Within MACE-MPA-0 (machine-learned potential), Sr2IrPtN2 [Pmmm] is found to have a volume of the conventional unit cell of 113.9 Å³ and a number of formula units Z of 1. TaNbC2 [P4/mmm] was studied in SCAN, where its volume of the conventional unit cell equals 44.33 Å³ and its number of formula units Z equals 1. Sr4Hf2ZrSnO12 [P2/m] was studied in PBE, where its volume of the conventional unit cell equals 281.3 Å³ and its number of atoms in the cell equals 20. Ag₆K₄Se₅ [Amm2] was studied in PBE, where its volume of the conventional unit cell (Z = 2) equals 1269 Å³. Within r2SCAN, Zn₄RuLu [F-43m] is found to have a volume of the conventional unit cell of 357.6 Å³ and a number of formula units Z of 4. B2Al3As4Sb [Imm2] was studied in LAK, where its volume of the conventional unit cell equals 415.7 Å³, its number of atoms in the cell equals 20 and its volume per atom equals 20.78 Å³. LiFeVO4 [Cmcm] was studied in r2SCAN+U, where its volume of the conventional unit cell (28 atoms) equals 308.6 Å³. Within PET-MAD-S 1.6+D3(BJ) (machine-learned potential), AgLaSr₂F₈ [I4/mmm] is found to have a volume of the conventional unit cell (24 atoms) of 379.9 Å³ and a volume per atom of 15.83 Å³. cubic perovskite lead metastannate [Pm-3m] was studied in PET-MAD-S 1.6 (machine-learned potential), where its volume of the conventional unit cell (Z = 1) equals 67.90 Å³ and its volume per atom equals 13.58 Å³. Within PBEsol, trichromium dicarbide [Cmcm] is found to have a volume of the conventional unit cell of 173.6 Å³ and a number of formula units Z of 4. Within r2SCAN, Ge₆Se₅Te [C2/m] is found to have a volume of the conventional unit cell of 551.9 Å³ and a number of formula units Z of 2. Ni₂PdMoGe₂ [P4mm] was studied in PET-OMat-S (machine-learned potential), where its volume of the conventional unit cell (Z = 1) equals 83.24 Å³.